Q: What does DFT-r2SCAN give for Al5P3S3 (Pmm2, #25)?
A: The highest linear electro-optical (Pockels) coefficient is 1.11 pm/V, the maximum electro-optic figure of merit n³r is 15.7 pm/V and the maximum electro-optic figure of merit n³r/ε (ε along the field) is 1.81 pm/V.

Q: What does DFT-r2SCAN give for Ag2GaMg2 (C2/m, #12)?
A: The Im ε_inter at ħω = 3 eV is 10 and the Im ε_inter at ħω = 5 eV is 2.5.

Q: What does DFT-r2SCAN give for LaPtCu (P-6m2)?
A: The Fermi-level density of states g(EF) in the presence of SOC is 0.60 per eV per atom and the spin-orbit-corrected cohesive energy E_coh is 5.07 eV per atom.

Q: What does r2SCAN+rVV10, against HSE06's band edges give for a P-on-S substitution (P_S) in AgGaSTe (Cc, #9)?
A: The trap depth of the deepest defect level, relative to the nearest band edge is 0.50 eV, the acceptor transition level relative to the valence band maximum is 0.50 eV, the classical capture barrier is 2.15 eV and the peak position of the acceptor luminescence band is 1.01 eV.